Computed values

We ran r2SCAN meta-GGA on LiCu2TaO4 (C2/c, no. 15) and found that its volume of the unit cell (Z = 4) is 373.8 Å³ and its volume per atom is 11.68 Å³.
When GaAlSb2 (P3m1, no. 156) is calculated with SevenNet-l3i5 (machine-learned potential), the unit cell volume is 120.1 Å³, the number of formula units Z is 1 and the volume per atom is 30.03 Å³.
We ran MACE-MPA-0+D3(BJ) (machine-learned potential) on MgTeO4 (I-4) and found that its unit cell volume (12 atoms) is 249.1 Å³.
We ran r2SCAN+U on KCrTi2O6 (C2/m, no. 12) and found that its unit cell volume is 505.2 Å³, its number of formula units Z is 4 and its volume per atom is 12.63 Å³.